DFT results

| crystal | symmetry | theory | result |
|---|---|---|---|
| calcium oxide Ca2O | No. 136 | DFT-r2SCAN | conventional cell volume 124.4 Å³; number of atoms in the cell 6 |
| cesium gold bismuth antimonide Cs4Au2BiSb | No. 38 | r²SCAN50 | conventional cell volume (Z = 2) 687.4 Å³ |
| InGaSeTe | P1 | SCAN+rVV10 | conventional cell volume (4 atoms) 117.2 Å³ |
| magnesium zinc sulfide Mg3ZnS4 | No. 221 | DFT-r2SCAN | conventional cell volume 138.2 Å³; number of formula units Z 1 |
| intermetallic NbCr | No. 221 | MACE-MPA-0 (machine-learned potential) | conventional cell volume 30.17 Å³; number of formula units Z 1 |
| Ga4TeSe3 | No. 156 | PBE+D3(BJ) | conventional cell volume (8 atoms) 207.2 Å³ |
| PtSnO | Pca21 | DFT-PBEsol | conventional cell volume (Z = 4) 190.5 Å³ |
| Nb2I5Br | Pmmn | r²SCAN+rVV10 | conventional cell volume 561.8 Å³; number of formula units Z 2; volume per atom 35.11 Å³ |
| Ge3Sn | P63mc | DFT-PBEsol | conventional cell volume 205.6 Å³; number of atoms in the cell 8 |
| ScAlSi2O7 | No. 5 | DFT-PBEsol | conventional cell volume (Z = 2) 230.5 Å³ |
| mercury beryllium sulfide HgBe2S3 | No. 36 | DFT-HSE06 | conventional cell volume (24 atoms) 415.9 Å³; volume per atom 17.33 Å³ |
| WSn3S7Te | Pm | r²SCAN+rVV10 | conventional cell volume 282.6 Å³; number of formula units Z 1 |
| intermetallic CsTa35Nb20Bi10 | No. 83 | DFT-r2SCAN | conventional cell volume (Z = 1) 1486 Å³ |
| intermetallic MoNiCuAl | No. 99 | AM05 | conventional cell volume (Z = 1) 50.12 Å³ |
| GeS2 | P42/nmc | HSE06+D3 | conventional cell volume 138.0 Å³; number of atoms in the cell 6 |
| thallium mercury chloride TlHgCl3 | No. 62 | r²SCAN0 | conventional cell volume 575.0 Å³; number of atoms in the cell 20 |
| K3O(N3) | No. 127 | r²SCAN+rVV10 | conventional cell volume (14 atoms) 270.8 Å³ |
| copper oxide CuO | No. 131 | PBE+D3(BJ) | conventional cell volume (Z = 2) 43.79 Å³ |
| intermetallic TaZnGa2 | No. 123 | BEEF-vdW | conventional cell volume (4 atoms) 63.64 Å³; volume per atom 15.91 Å³ |
| Ta4SeS | No. 74 | rev-vdW-DF2 | conventional cell volume 436.7 Å³; number of formula units Z 4 |
| lead thorium oxide Pb2ThO4 | No. 139 | DFT-r2SCAN | conventional cell volume (Z = 2) 257.6 Å³; volume per atom 18.40 Å³ |
| Mn2FeO5(OH) | No. 4 | r²SCAN+U | conventional cell volume 176.4 Å³; number of formula units Z 2 |
| Cs2MgTiMo4O16 | No. 2 | DFT-r2SCAN | conventional cell volume 451.4 Å³; number of atoms in the cell 24 |
| intermetallic Pt2CuAu | No. 139 | PET-OMAD-S (machine-learned potential) | conventional cell volume 117.0 Å³; number of atoms in the cell 8 |